cubic HfO2(111) covered by SrO(100) / r²SCAN+rVV10 with HSE06 band edges / VBO (SrO − HfO2): 2.72 eV / CBO (SrO − HfO2): 2.06 eV
Bi2O2Se(103) covered by AlAs(110) / r²SCAN+rVV10 with HSE06 band edges / VBO (AlAs − Bi2O2Se): 0.63 eV
TiS3(001) covered by GeSe(100) / r²SCAN+rVV10 with HSE06 band edges / VBO (GeSe − TiS3): 0.611 eV / CBO (GeSe − TiS3): 0.857 eV
Bi2O2Se(103) covered by AlInP2(100) [zincblende (110)] / r²SCAN+rVV10 with HSE06 band edges / VBO (AlInP2 − Bi2O2Se): 0.208 eV / CBO (AlInP2 − Bi2O2Se): 1.45 eV
Fm-3m CaS(100) on F-43m GaN(100) / r²SCAN+rVV10 with HSE06 band edges / VBO (CaS − GaN): -0.36 eV / CBO (CaS − GaN): 0.03 eV
GaGeTe(0001) covered by ZrGeO4(001) / r²SCAN+rVV10 with HSE06 band edges / VBO (ZrGeO4 − GaGeTe): -4.17 eV / CBO (ZrGeO4 − GaGeTe): 0.845 eV
Ba2OTe(001) covered by Dy2O3(110) / r²SCAN+rVV10 with HSE06 band edges (remark: 4f levels left out) / VBO (Dy2O3 − Ba2OTe): -1.77 eV / CBO (Dy2O3 − Ba2OTe): 1.31 eV
Bi2O3(10-1) covered by AgCl(100) / r²SCAN+rVV10 with HSE06 band edges / VBO (AgCl − Bi2O3): -0.0243 eV / CBO (AgCl − Bi2O3): -0.725 eV